Simulation summary

Formula  Symmetry  Method  Result
ZnV2O6  Pbcn  r²SCAN+U  volume of the conventional unit cell (36 atoms) 361.1 Å³
monoclinic RaAg₂CdSb₂  P2₁/m, no. 11  r²SCAN+rVV10  volume of the conventional unit cell (Z = 2) 335.3 Å³
triclinic Mg₃CoCr₈F₄₈  P-1, no. 2  r²SCAN+U+rVV10  volume of the conventional unit cell 703.8 Å³; number of formula units Z 1
rhombohedral WS₂  -  optPBE-vdW  volume of the conventional unit cell (hexagonal axes, 9 atoms) 170.1 Å³; volume per atom 18.90 Å³
orthorhombic V₂MnSi₆  C222, no. 21  PET-OMat-S (machine-learned potential)  volume of the conventional unit cell 222.0 Å³; number of atoms in the cell 18
Co8(IO3F)(SO4)7  Cm  r²SCAN+U  volume of the conventional unit cell (96 atoms) 1091 Å³
tetragonal Lu₂Pt₅Si₂  P4/mmm, no. 123  rev-vdW-DF2  volume of the conventional unit cell (Z = 1) 150.7 Å³
tetragonal SrAg₃Ga  I4mm, no. 107  r2SCAN meta-GGA  volume of the conventional unit cell (10 atoms) 226.8 Å³
wurtzite InAs  -  r2SCAN meta-GGA  volume of the conventional unit cell 114.0 Å³; number of formula units Z 2
Ba4PbTi3O12  Pm  DFT (PBEsol)  volume of the conventional unit cell (20 atoms) 268.8 Å³
trigonal Na₆OTe₂  P-3m1, no. 164  MACE-MPA-0 (machine-learned potential)  volume of the conventional unit cell 212.5 Å³; number of formula units Z 1
ZrNb3Sn2C2  P3m1  r2SCAN meta-GGA  volume of the conventional unit cell 130.9 Å³; number of formula units Z 1; volume per atom 16.36 Å³